First-principles data

- Te2SO7 [Pmn21, No. 31], T/K = 300: r2SCAN+rVV10 lattice thermal conductivity 1.7 W/m-K, isotopically pure lattice thermal conductivity 1.7 W/m-K, lattice thermal conductivity at a grain size of 100 nm 1.4 W/m-K, lattice thermal diffusivity 0.85 mm²/s, volumetric heat capacity at constant volume 2.04 MJ/(m³ K), heat-capacity-weighted mean anharmonic linewidth relative to frequency (%) 3.2
- LiNbO3-type MgTiO3 [R3c, No. 161], T/K = 300: r2SCAN lattice thermal conductivity 13 W/m-K, isotopically pure lattice thermal conductivity 13 W/m-K, lattice thermal conductivity at a grain size of 100 nm 8.5 W/m-K, lattice thermal diffusivity 4.2 mm²/s, volumetric heat capacity at constant volume 2.98 MJ/(m³ K), heat-capacity-weighted mean anharmonic linewidth relative to frequency (%) 1.3; vs experiment: MgTiO3 (R-3): thermal conductivity 6.7 W/(m K) (ceramic, 298 K, 1.7% porosity)
- Sr6P3N [R-3], at 300 K: r2SCAN+rVV10 a-axis phonon thermal conductivity κph 2.5 W/m-K, κph ∥ b 2.5 W/m-K, c-axis lattice thermal conductivity 2.4 W/m-K
- CaCoOS [P63mc, No. 186], T/K = 300: r2SCAN a-axis phonon thermal conductivity κph 10 W/m-K, κph ∥ b 10 W/m-K, c-axis lattice thermal conductivity 6.7 W/m-K
- SrCrF4 [I4/mcm, No. 140], T/K = 600: r2SCAN+U a-axis phonon thermal conductivity κph 1.9 W/m-K, κph ∥ b 1.9 W/m-K, c-axis lattice thermal conductivity 2.1 W/m-K
- Ac2NI2Cl [Ibam, No. 72], T/K = 300: r2SCAN+rVV10 a-axis phonon thermal conductivity κph 1.1 W/m-K, κph ∥ b 0.68 W/m-K, c-axis lattice thermal conductivity 2.8 W/m-K
- CuMnO3 [P-1, No. 2], T/K = 300: r2SCAN+U a-axis phonon thermal conductivity κph 17 W/m-K, κph ∥ b 16 W/m-K, c-axis lattice thermal conductivity 15 W/m-K
- CsMgSb [P4/nmm, No. 129], T/K = 300: r2SCAN+rVV10 a-axis phonon thermal conductivity κph 3.0 W/m-K, κph ∥ b 3.0 W/m-K, c-axis lattice thermal conductivity 1.0 W/m-K
- Li2PdP2O7 [Imma], at 600 K: r2SCAN a-axis phonon thermal conductivity κph 2.2 W/m-K, κph ∥ b 3.3 W/m-K, c-axis lattice thermal conductivity 1.7 W/m-K
- AgPd2S3 [P-3m1, No. 164], T/K = 300: r2SCAN a-axis phonon thermal conductivity κph 2.2 W/m-K, κph ∥ b 2.2 W/m-K, c-axis lattice thermal conductivity 0.78 W/m-K
- YCuF6 [R-3], at 300 K: r2SCAN lattice thermal conductivity 2.9 W/m-K, isotopically pure lattice thermal conductivity 2.9 W/m-K, lattice thermal conductivity at a grain size of 100 nm 2.1 W/m-K, lattice thermal diffusivity 1.1 mm²/s, volumetric heat capacity at constant volume 2.54 MJ/(m³ K), heat-capacity-weighted mean anharmonic linewidth relative to frequency (%) 3.7
- SrRh2(P2O7)2 [P-1, No. 2], T/K = 600: r2SCAN lattice thermal conductivity 1.8 W/m-K, isotopically pure lattice thermal conductivity 1.8 W/m-K, lattice thermal conductivity at a grain size of 100 nm 1.7 W/m-K, lattice thermal diffusivity 0.62 mm²/s, volumetric heat capacity at constant volume 2.96 MJ/(m³ K), heat-capacity-weighted mean anharmonic linewidth relative to frequency (%) 4.9
- Sr3Al2As4 [C2/c], at 600 K: r2SCAN+rVV10 lattice thermal conductivity 1.1 W/m-K, isotopically pure lattice thermal conductivity 1.1 W/m-K, lattice thermal conductivity at a grain size of 100 nm 0.89 W/m-K, lattice thermal diffusivity 0.70 mm²/s, volumetric heat capacity at constant volume 1.53 MJ/(m³ K), heat-capacity-weighted mean anharmonic linewidth relative to frequency (%) 3.1
- Ca3ScRhO6 [R-3c, No. 167], T/K = 300: r2SCAN a-axis phonon thermal conductivity κph 3.6 W/m-K, κph ∥ b 3.6 W/m-K, c-axis lattice thermal conductivity 7.5 W/m-K
- YCu3(OH)6Cl3 [P-3m1, No. 164], T/K = 300: r2SCAN a-axis phonon thermal conductivity κph 2.7 W/m-K, κph ∥ b 2.7 W/m-K
- Nd3RuO7 [Amm2, No. 38], T/K = 300: r2SCAN lattice thermal conductivity 1.8 W/m-K, isotopically pure lattice thermal conductivity 1.9 W/m-K, lattice thermal conductivity at a grain size of 100 nm 1.5 W/m-K, lattice thermal diffusivity 0.77 mm²/s, volumetric heat capacity at constant volume 2.38 MJ/(m³ K), heat-capacity-weighted mean anharmonic linewidth relative to frequency (%) 6.0